DFT results

Crystal	Space group	Functional	Result
BiSbOS2	P4/nmm	r²SCAN+rVV10	volume of the conventional unit cell (10 atoms) 207.7 Å³; volume per atom 20.77 Å³
cadmium magnesium fluoride (CdMgF4)	Cmmm	PET-OMat-S (machine-learned potential)	volume of the conventional unit cell (12 atoms) 164.6 Å³
AcI3 (actinium(III) iodide)	P6_3/m	r²SCAN+rVV10	volume of the conventional unit cell (Z = 2) 336.0 Å³; volume per atom 42.00 Å³
WNbVMoO10	Pmm2	LAK	volume of the conventional unit cell (14 atoms) 197.9 Å³
YSc2Ga4	Immm	r²SCAN	volume of the conventional unit cell 285.6 Å³; number of formula units Z 2
BaNiO2	Cmcm	r²SCAN+U	volume of the conventional unit cell 251.2 Å³; number of formula units Z 4; volume per atom 15.70 Å³
Cd3HgTe4	Cm	SevenNet-l3i5 (machine-learned potential)	volume of the conventional unit cell 585.6 Å³; number of atoms in the cell 16
Cd3HgS3Se	Cm	MACE-MPA-0 (machine-learned potential)	volume of the conventional unit cell 439.2 Å³; number of atoms in the cell 16; volume per atom 27.45 Å³
HfIr3	Pm-3m	LAK	volume of the conventional unit cell 62.74 Å³; number of atoms in the cell 4; volume per atom 15.68 Å³
PbBrI	R3m	rev-vdW-DF2	volume of the conventional unit cell (hexagonal axes) 351.3 Å³; number of formula units Z 3
Zr3MoN5	C2/m	r²SCAN	volume of the conventional unit cell 844.6 Å³; number of formula units Z 8; volume per atom 11.73 Å³
ZnCd2Al3Bi3S3	Cm	r²SCAN+D3(BJ)-ATM	volume of the conventional unit cell (Z = 2) 654.9 Å³; volume per atom 27.29 Å³
Fe2CoAlC	P4/mmm	PBEsol	volume of the conventional unit cell 50.58 Å³; number of atoms in the cell 5
ZnSeF	C2	r²SCAN	volume of the conventional unit cell (12 atoms) 251.8 Å³
Zr4CuZnGa2	R-3m	r²SCAN	volume of the conventional unit cell (hexagonal axes) 439.1 Å³; number of formula units Z 3; volume per atom 18.30 Å³
magnesium zinc cadmium telluride (Mg3ZnCd2Te6)	P31m	PBEsol	volume of the conventional unit cell (Z = 1) 391.8 Å³
PdCo3 intermetallic	Pm-3m	PET-OMat-S (machine-learned potential)	volume of the conventional unit cell (4 atoms) 48.47 Å³; volume per atom 12.12 Å³
sodium zinc phosphide (NaZnP)	P4/nmm	PET-OMAD-S (machine-learned potential)	volume of the conventional unit cell (Z = 2) 110.2 Å³; volume per atom 18.36 Å³
antifluorite diberyllium carbide	-	LAK	volume of the conventional unit cell 80.64 Å³; number of formula units Z 4
Cd3SCl4	R3m	r²SCAN+D4	volume of the conventional unit cell (hexagonal axes) 573.1 Å³; number of atoms in the cell 24
InRuO4	P2/c	r²SCAN	volume of the conventional unit cell (12 atoms) 139.7 Å³
PbGeSe2	Pmc2_1	rVV10	volume of the conventional unit cell 219.4 Å³; number of formula units Z 2; volume per atom 27.43 Å³
Ca3PClBr2	P4/mmm	r²SCAN-L	volume of the conventional unit cell (Z = 1) 192.5 Å³
K2SbNbO6	P4/mmm	PBEsol	volume of the conventional unit cell (Z = 1) 126.2 Å³; volume per atom 12.62 Å³